Within r²SCAN+DMFT at 600 K with a fixed double counting, paramagnetic, from the conductivity under 0.5 eV, Mn5Ga3 (space group Cmmm) is found to have a plasma energy of the conductivity under 0.5 eV by DMFT of 3.49 eV.

Within r²SCAN+DMFT at 600 K with a fixed double counting, paramagnetic, from the conductivity under 0.5 eV, Mn₂FeGa (space group Imm2) is found to have a plasma energy of the conductivity under 0.5 eV by DMFT of 3.86 eV.